First-principles data

ZrTi2CuIn2 (space group I4/mmm)
functional: PBEsol+DMFT
largest persistent d-electron local moment in the paramagnet: 0.429 μ_B
maximum short-time (τ = 0) d-shell moment: 1.713 μ_B
m*/m_band: 1.308

Ca5Pd2 (space group P-1), Ta substituting for Ca (4-fold site), 1 in 20
functional: r2SCAN+rVV10+SOC
remark: doubtful: it includes the strain energy of another functional's geometry
energy of substitution: 2.34 eV

Pb2SBr2 (space group #166)
functional: rVV10
lowest Γ-point phonon frequency excluding acoustic modes (imaginary reported as negative): 38.99 cm-1

Ag2SnSeS2 (space group Cmc21), S vacancy, in the growth that favours it most
functional: r2SCAN+rVV10 with HSE06 band edges
remark: further charges may be stable
formation energy at the VBM for charge state 0: 0.84 eV

LiKS (space group #129), absolute temperature 300 K
functional: r²SCAN
frequency at which the normalised accumulated lattice thermal conductivity reaches 50%: 65 cm-1
frequency at which the normalised accumulated lattice thermal conductivity reaches 90%: 167 cm-1

PtIr2Cu3 (space group P-6m2), +2.25% biaxial strain in the (0001) plane
functional: PBEsol
lowest Γ-point phonon frequency excluding acoustic modes (imaginary reported as negative): 44.78 cm-1

Ga2RaGeSe6 (space group #1)
functional: r2SCAN+rVV10
Ge–Se nearest-neighbor distance: 2.35 Å
Ga–Se nearest-neighbor distance: 2.37 Å
Ra–Se nearest-neighbor distance: 3.60 Å

LaV3O9 (space group C2221), holes
functional: HSE06 + SOC
maximum S²σ/τ at room temperature: 13 ×10¹⁰ W/(m K² s)
maximum S²σ/τ at 600 K: 18 ×10¹⁰ W/(m K² s)
maximum S²σ/τ at 900 K: 18 ×10¹⁰ W/(m K² s)

CuPt6Y2B (space group #166)
functional: r²SCAN
Bader volume averaged over Y sites: 14.7 Å^3
Bader volume averaged over Pt sites: 21.3 Å^3
Bader volume averaged over Cu sites: 11.8 Å^3
Bader volume averaged over B sites: 5.2 Å^3

Ga3In2N3As2 (space group #8), (010) facet, film 3.6 angstroms in thickness
functional: r²SCAN
average nearest-neighbor distance: 2.008 Å
slab thickness between the outermost nuclei: 3.934 Å
minimum distance between any two atoms: 1.843 Å

Co2TaAl (space group P4/mmm)
functional: r²SCAN
free-carrier plasma frequency: 4.06 eV
square root of the mean-square Fermi velocity: 4.95 ×10⁵ m/s
ρ_0 × λ: 16.4 ×10⁻¹⁶ Ω m²
plasma frequency along the direction where it is lowest: 3.89 eV
highest plasma frequency ω_p in any direction: 4.14 eV
ρλ along the most favorable axis: 14.9 ×10⁻¹⁶ Ω m²

NpLaCaO6 (space group #163)
functional: r²SCAN
lanthanum 5d occupation number per atom: 1.0
centre of gravity of the occupied La 5d states with respect to the top of the valence band: -2.43 eV
lanthanum 4f occupation number per atom: 0.2
centre of gravity of the occupied La 4f states with respect to the top of the valence band: -1.45 eV
neptunium 6d occupation number per atom: 1.7
centre of gravity of the occupied Np 6d states with respect to the top of the valence band: -3.16 eV

Ga2O3 (space group Immm)
functional: r²SCAN
ρ_calc: 6.09 g/cm3
energy relative to competing phases: 122 meV per atom
cohesion energy: 4.80 eV per atom
measured: Ga2O3 (C2/m): cohesive energy 4.94 eV per atom (heats of formation); Ga2O3 (hexagonal): density 6440 kg/m³

Mo6GeSi (space group #200)
functional: HSE06
lowest Γ-point phonon frequency excluding acoustic modes (imaginary reported as negative): 144.2 cm-1

CoNi2NaF8 (space group #65)
functional: r2SCAN+U
E_hull: 33 meV per atom
ρ_calc: 4.18 g/cm3

Ir3BiBa2O12 (space group #12), (20-1) facet, terminated by Bi over Ba and, on the other side, terminated by Ba over O
functional: r²SCAN
surface energy γ̄ (mean of top and bottom surfaces): 0.64 J m⁻²
isotropic part of the mean tensile surface stress: -0.5 N/m